Computed values

cubic La2O3 (Ia-3), Y on La's site, site 8a at 0 0 0, in the growth that favours it most by r²SCAN with HSE06 band edges => defect formation energy at the valence band maximum (q = +1) -0.29 eV, defect formation energy at the valence band maximum (q = 0) 0.26 eV
Ta₄O₉(100) surface (C2/c) by r²SCAN => surface energy per unit area 1.24 J m⁻²